Calculated properties

F2Ge2Ho3LiO8 in C2/c, Va_O, 8f (0.23, 0.41, 0.67) by r2SCAN with HSE06 band edges (remark: further charges may be stable) → ZPL for capture of a valence-band hole (initial charge state +1) 3.20 eV, relaxation energy for hole capture in charge state +1 2.21 eV, average phonon energy ⟨ħω⟩ for hole trapping at a defect of charge +1 40 meV, S (Huang–Rhys, lower bound) for h⁺ capture at q = +1 55.0, classical nonradiative hole-trapping barrier (defect charge +1 before capture) 0.11 eV, PL band maximum ħω_max for radiative capture of a VBM hole in charge state +1 0.99 eV
intermetallic Mg4In4Ga in I4/mmm by DFT (r2SCAN) → stiffness matrix element C11 65.6 GPa, stiffness matrix element C12 41.3 GPa, stiffness matrix element C13 33.0 GPa, stiffness matrix element C33 75.4 GPa, stiffness matrix element C44 12.5 GPa, stiffness matrix element C66 12.6 GPa
As4Ca3P2Sr3 in P-62m by r2SCAN+rVV10 → effective mass of electrons 0.25 m_0
Eu2W3O12 in C2/c by DFT (r2SCAN) → site-resolved magnetic moment (Eu) 5.95 Bohr magnetons
intermetallic V4GaSn in P4/mmm by hybrid DFT (HSE06) → elastic stiffness c33 272.5 GPa, elastic stiffness c44 115.1 GPa, Poisson's ratio (Voigt–Reuss–Hill average) 0.272, v_L (polycrystal) 6.308 km/s, polycrystalline shear wave velocity 3.530 km/s, elastic-constant Debye temperature T_D 479.4 K
sodium magnesium vanadium oxide (NaMg2V3O10) in P-1 by DFT (r2SCAN) → mean Bader effective charge Q_B of Na 0.91 e, mean Bader effective charge Q_B of Mg 1.78 e, mean Bader effective charge Q_B of V 2.28 e, mean Bader effective charge Q_B of O -1.13 e
intermetallic Hf3Mn2Zn in P4/mmm by DFT (r2SCAN) → total DOS at the Fermi energy calculated with SOC 1.04 per eV per atom, cohesive energy including spin-orbit coupling 4.43 eV atom⁻¹
IrP2 in P21/c, electrons by HSE06 + SOC → Seebeck coefficient (1e+18 cm⁻³ doping, 300 K) -482 μV K⁻¹, Seebeck coefficient (1e+19 cm⁻³ doping, 300 K) -287 μV K⁻¹, Seebeck coefficient (1e+20 cm⁻³ doping, 300 K) -117 μV K⁻¹, Seebeck coefficient (1e+21 cm⁻³ doping, 300 K) -33 μV K⁻¹
intermetallic Mg6IrIn2 in Immm by DFT (r2SCAN) → absorptive part of the interband relative permittivity at 0.5 eV 69, absorptive part of the interband relative permittivity at 0.75 eV 42, absorptive part of the interband relative permittivity at 1 eV 35, absorptive part of the interband relative permittivity at 1.25 eV 21, absorptive part of the interband relative permittivity at 1.5 eV 18, absorptive part of the interband relative permittivity at 2 eV 27
intermetallic LiZrIrNi in F-43m by DFT (r2SCAN) → V/N 14.7 Å³/atom
cesium potassium cadmium antimonide (CsKCd2Sb2) in P-3m1, In_Cd, site fraction 1/8 by r2SCAN+D4 (remark: doubtful: the moment doesn't fit the electron count, so bands are partly filled on this k-mesh) → net spin magnetisation per cell 0.556 Bohr magnetons, largest single-site spin moment (m_max) 0.111 Bohr magnetons
C11H10ClCuN3O2 in P-1 by r2SCAN+rVV10 → stiffness matrix element C24 5.2 GPa, stiffness matrix element C25 -1.2 GPa, stiffness matrix element C26 -10.6 GPa, stiffness matrix element C34 5.2 GPa, stiffness matrix element C35 5.6 GPa, stiffness matrix element C36 -1.9 GPa
zirconium titanium oxide (ZrTi2O6) in P1, (01-1) facet by DFT (r2SCAN) → surface energy 1.23 J/m^2
intermetallic Pd5AgAl6 in P2/m by DFT (r2SCAN) → stiffness matrix element C44 86.6 GPa, stiffness matrix element C55 27.2 GPa, stiffness matrix element C66 88.6 GPa, stiffness matrix element C15 -0.9 GPa, stiffness matrix element C25 0.5 GPa, stiffness matrix element C35 -0.6 GPa
nitrogen occupying Ge or Si lattice sites at the interface of Si0.75Ge0.25 on (001)-oriented silicon, 1.69·10¹⁴ at./cm² by DFT (r2SCAN) (remark: another sort of site lies lower; the alloy is an ordered stand-in; a nearly equal site gives another shift) → energy on the Si site in the first atomic layer of Si0.75Ge0.25 relative to the main interface site 0.07 eV, E(interstitial at interface) − E(main interface site) -0.32 eV, solute energy relative to the main interface site (substituted for Ge, second atomic layer on the Si0.75Ge0.25 side) 0.04 eV, solute energy relative to the main interface site (substituted for Si, second atomic layer on the Si0.75Ge0.25 side) 0.00 eV, energy of the interstitial configuration in the interior of the Si0.75Ge0.25 layer, measured from the primary interface site -0.31 eV, substitutional impurity energy on the silicon site in the bulk region of Si0.75Ge0.25, referenced to the principal interface site 0.05 eV
lanthanum vanadium germanide (LaVGe3) in P63/mmc, (10-11) facet, terminated by 2 Ge over V by DFT (r2SCAN) → vacuum work function 4.73 eV